Computed values

- LaBi2Pb in P4/mmm: GGA-PBEsol unit cell volume 119.5 Å³, number of atoms in the cell 4, volume per atom 29.88 Å³
- orthorhombic InO3Sb in Pnma: PET-OMat-S (machine-learned potential) unit cell volume (20 atoms) 277.7 Å³
- trigonal C2HfSi in P3m1: GGA-PBEsol unit cell volume 103.6 Å³, number of formula units Z 2, volume per atom 12.95 Å³
- Sr2FeWO6 in Fm-3m: GGA-PBEsol unit cell volume (40 atoms) 493.4 Å³
- AuZn2 in C2/m: WC unit cell volume 180.0 Å³, number of atoms in the cell 12, volume per atom 15.00 Å³
- trigonal F6TiTl2 in P-3m1: HSE unit cell volume (9 atoms) 155.5 Å³, volume per atom 17.28 Å³
- Rb3GdO3 in Cmcm: r²SCAN unit cell volume 683.2 Å³, number of formula units Z 4
- orthorhombic Al10CuNi2Zn2 in Amm2: GGA-PBEsol unit cell volume 460.5 Å³, number of formula units Z 2
- AgZr2(PO4)3 in R-3c: r²SCAN unit cell volume (hexagonal axes, Z = 6) 1556 Å³
- cubic CdMg3O4 in Pm-3m: LDA unit cell volume 83.10 Å³, number of formula units Z 1, volume per atom 10.39 Å³
- PbTe2 in I4/mcm: GFN1-xTB (tight binding) unit cell volume (12 atoms) 332.1 Å³
- tetragonal HgNaO4Sb in I-4: MACE-MPA-0 (machine-learned potential) (remark: doubtful: it relaxed to a cell whose proportions differ from the given one's by over 8%) unit cell volume 273.7 Å³, number of formula units Z 2
- hexagonal BaLa in P-6m2: HSE unit cell volume 97.59 Å³, number of atoms in the cell 2
- monoclinic S4SeTa2 in C2/m: vdW-DF-cx unit cell volume (Z = 2) 277.1 Å³
- orthorhombic ordered Cd0.6Hg0.4S in Imm2: PET-OMAD-S (machine-learned potential) unit cell volume 499.2 Å³, number of atoms in the cell 20, volume per atom 24.96 Å³
- MnFe3Pd3Ni in Pmm2: r²SCAN unit cell volume 107.4 Å³, number of atoms in the cell 8
- orthorhombic Li2NaS3 in Amm2: PET-OMat-S (machine-learned potential) unit cell volume 465.4 Å³, number of formula units Z 4
- rhombohedral O3PbTi in R3m: LDA unit cell volume (hexagonal axes) 179.2 Å³, number of atoms in the cell 15
- Al2TiO5 in Cmc21: r²SCAN unit cell volume 326.1 Å³, number of atoms in the cell 32
- half-Heusler PtSnTi: rev-vdW-DF2 unit cell volume (12 atoms) 237.7 Å³
- B1 InN: PET-MAD-S 1.6 (machine-learned potential) unit cell volume (8 atoms) 100.7 Å³
- Ca2BiTaO6 in R-3: MS0 unit cell volume (hexagonal axes) 426.0 Å³, number of atoms in the cell 30, volume per atom 14.20 Å³
- Ta2WSi3C6 in P3m1: PET-OMat-S (machine-learned potential) unit cell volume (Z = 1) 145.7 Å³
- cubic Cd2O12S3Tl2: PBE+D3 (remark: D3 may have made this false) unit cell volume 1172 Å³, number of formula units Z 4
- AgGaSnS4 in I-4: mBEEF unit cell volume 353.8 Å³, number of formula units Z 2
- cubic Co7Ti in Fm-3m: r²SCAN unit cell volume (32 atoms) 362.2 Å³, volume per atom 11.32 Å³
- orthorhombic Mg2Se5W in Pnnm: r²SCAN+rVV10 unit cell volume 963.8 Å³, number of atoms in the cell 32
- cubic Pt7Sc in Fm-3m: LDA unit cell volume 481.2 Å³, number of atoms in the cell 32
- orthorhombic ordered Cd0.25Hg0.75Se0.5Te0.5 in Cmm2: PET-OMAD-S (machine-learned potential) unit cell volume (16 atoms) 504.6 Å³
- trigonal CaCl6RbSb in P312: r²SCAN unit cell volume 304.9 Å³, number of formula units Z 1
- GdRbO2 in R-3m: r²SCAN unit cell volume (hexagonal axes, Z = 3) 244.4 Å³
- tetragonal MnSi2VY in I-4m2: r²SCAN unit cell volume 168.4 Å³, number of atoms in the cell 10, volume per atom 16.84 Å³